Computed values

GGA-PBEsol predicts that calcium palladium phosphide (CaPd₂P₂) (space group I4/mmm) has a cell volume V of 162.9 Å³ and a number of formula units Z of 2. HSE predicts that the Pd-Sn compound Pd₅Sn (space group C2/m) has a cell volume V of 186.9 Å³ and a number of atoms in the cell of 12. HSE06+D3 gives Ag₂GeTe₂Se (space group Cmc2₁) a cell volume V (Z = 4) of 669.4 Å³. GGA-PBEsol predicts that AlInPAs (space group R3m) has a cell volume V (hexagonal axes, 12 atoms) of 288.7 Å³ and a volume per atom of 24.06 Å³. LDA gives PdAu7 (space group Fm-3m) a cell volume V (Z = 4) of 521.7 Å³. GGA-PBE gives Fe5Co (space group P-3m1) a cell volume V (6 atoms) of 65.76 Å³ and a volume per atom of 10.96 Å³. HSE predicts that Sr₂H₂Te (space group P-3m1) has a cell volume V (5 atoms) of 126.9 Å³ and a volume per atom of 25.38 Å³. GGA-PBEsol gives the Pd-Cu compound Pd₄Cu (space group Fmmm) a cell volume V (Z = 4) of 278.8 Å³ and a volume per atom of 13.94 Å³. MACE-MPA-0 (machine-learned potential) gives SrTiO3 (space group P4mm) a cell volume V of 61.73 Å³ and a number of atoms in the cell of 5. r²SCAN gives the Nb-Co compound NbCo₂ (space group Cmcm) (remark: doubtful) a cell volume V (24 atoms) of 314.1 Å³ and a volume per atom of 13.09 Å³. PET-OMat-S+D3(BJ) (machine-learned potential) gives Sn2SSe3 (space group P21/m) a cell volume V of 301.0 Å³, a number of atoms in the cell of 12 and a volume per atom of 25.08 Å³. r²SCAN predicts that the Rb-Y-Au compound RbY₂Au₄ (space group I4/mmm) has a cell volume V of 352.7 Å³ and a number of atoms in the cell of 14. rev-vdW-DF2 predicts that NbTe5 (space group Cmcm) has a cell volume V of 745.4 Å³ and a number of formula units Z of 4. GGA-PBE predicts that lithium vanadium niobium oxide (Li₂VNbO₆) (space group R3) has a cell volume V (hexagonal axes, 30 atoms) of 310.3 Å³. PET-OMat-S (machine-learned potential) predicts that the Ta-Nb compound TaNb (space group Cmmm) has a cell volume V (4 atoms) of 73.17 Å³. PET-OMat-S (machine-learned potential) gives the Fe-Co-Pd-Mn compound Fe₃CoPdMn (space group P3m1) a cell volume V of 75.20 Å³, a number of formula units Z of 1 and a volume per atom of 12.53 Å³.